Calculated properties

## magnesium cadmium lead phosphide MgCdPb$_{2}$P$_{4}$ in I$\bar{4}$
HSE06 results
unit-cell volume: 425.4 Å³
number of atoms in the cell: 16

## calcium rhodium nitride CaRhN in P4$_{2}$/mmc
r²SCAN results
unit-cell volume: 97.56 Å³
number of atoms in the cell: 6

## CrAsS$_{2}$ in C2/m
SevenNet-l3i5 (machine-learned potential) results
remark: doubtful: it relaxed to a cell whose proportions differ from the given one's by over 8%
unit-cell volume (Z = 2): 135.6 Å³
volume per atom: 16.95 Å³

## Pb$_{2}$Mg$_{6}$Se$_{7}$S in Cm
MACE-MPA-0 (machine-learned potential) results
unit-cell volume: 736.6 Å³
number of atoms in the cell: 32

## Li$_{2}$CuPS$_{4}$ in Aem2
PET-OMat-S+D3(BJ) (machine-learned potential) results
unit-cell volume (Z = 4): 570.6 Å³

## CdIn2GeN4 in I-4
r2SCAN+rVV10 results
unit-cell volume: 227.2 Å³
number of atoms in the cell: 16
volume per atom: 14.20 Å³

## NiC2N2SeS in Cm
r2SCAN+rVV10 results
unit-cell volume: 230.5 Å³
number of atoms in the cell: 14

## sodium oxide in P4$_{2}$/mnm
BEEF-vdW results
unit-cell volume: 103.6 Å³
number of formula units Z: 2
volume per atom: 17.26 Å³

## beta-SrBr2 in Fm-3m
PBE results
unit-cell volume (12 atoms): 413.2 Å³

## rubidium cobalt arsenide RbCo$_{2}$As$_{2}$ in I4/mmm
r²SCAN results
unit-cell volume (10 atoms): 202.1 Å³

## thallium tantalum fluoride TlTaF$_{6}$ in R$\bar{3}$m
PBEsol results
unit-cell volume (hexagonal axes, 24 atoms): 411.2 Å³

## MoO3-II in P21/m
rev-vdW-DF2 results
unit-cell volume (8 atoms): 102.1 Å³

## potassium aluminum telluride KAlTe$_{2}$ in C2/c
PET-OMAD-S (machine-learned potential) results
unit-cell volume (16 atoms): 565.1 Å³
volume per atom: 35.32 Å³

## indium gold phosphide In$_{3}$AuP$_{4}$ in Pmmm
PBEsol results
unit-cell volume (8 atoms): 162.4 Å³
volume per atom: 20.30 Å³

## iron aluminum silicide Fe$_{5}$Al$_{4}$Si in P4/mmm
r²SCAN results
unit-cell volume: 119.5 Å³
number of formula units Z: 1

## Be$_{4}$Se$_{3}$O in P$\bar{4}$3m
mBEEF results
unit-cell volume (8 atoms): 112.2 Å³
volume per atom: 14.03 Å³

## Sn$_{3}$C$_{2}$Ge in Imm2
PBE+D3 results
unit-cell volume: 242.6 Å³
number of atoms in the cell: 12
volume per atom: 20.22 Å³

## Mg$_{5}$Se$_{4}$Te in I$\bar{4}$m2
rVV10 results
unit-cell volume (20 atoms): 565.3 Å³
volume per atom: 28.26 Å³

## C$_{10}$H$_{10}$AuCl$_{5}$N$_{2}$ in Ibam
r2SCAN+rVV10 results
unit-cell volume (Z = 4): 1426 Å³

## strontium palladium platinum arsenide Sr$_{4}$PdPt$_{3}$As$_{4}$ in C2
PBEsol results
unit-cell volume (24 atoms): 543.7 Å³

## intermetallic HfPtNiCu in F$\bar{4}$3m
PET-OMat-S (machine-learned potential) results
unit-cell volume: 238.5 Å³
number of formula units Z: 4
volume per atom: 14.91 Å³

## Ga3Al4SbAs6 in R3
HSE06 results
unit-cell volume (hexagonal axes): 996.2 Å³
number of formula units Z: 3

## intermetallic Co$_{3}$Ga$_{4}$ in R$\bar{3}$m
r2SCAN+rVV10 results
unit-cell volume (hexagonal axes): 265.1 Å³
number of formula units Z: 3

## Fe2P-type dimanganese phosphide
r²SCAN results
unit-cell volume: 112.0 Å³
number of atoms in the cell: 9
volume per atom: 12.44 Å³

## intermetallic V$_{2}$GaSn$_{2}$ in Cmce
r²SCAN results
unit-cell volume: 701.6 Å³
number of atoms in the cell: 40

## Pt$_{4}$GeSi$_{3}$ in Pmc2$_{1}$
PBE results
unit-cell volume: 252.2 Å³
number of formula units Z: 2

## CaZn2AsSb in P3m1
MACE-MPA-0 (machine-learned potential) results
unit-cell volume (Z = 1): 119.4 Å³

## Sc$_{2}$Cu$_{2}$Al$_{2}$InSn in Cmmm
HSE06 results
unit-cell volume (Z = 2): 288.9 Å³

## intermetallic CoNi$_{2}$AuIn$_{2}$ in P$\bar{4}$m2
r²SCAN results
remark: not the ground state
unit-cell volume (Z = 1): 95.06 Å³

## intermetallic PtCuAl$_{4}$ in I422
PBE results
unit-cell volume (12 atoms): 189.0 Å³

## Ni5ZnSi2 in Cmmm
r²SCAN results
unit-cell volume (16 atoms): 173.0 Å³
volume per atom: 10.81 Å³

## calcium lead sulfide CaPb$_{3}$S$_{4}$ in Pm$\bar{3}$m
r²SCAN results
unit-cell volume (8 atoms): 207.0 Å³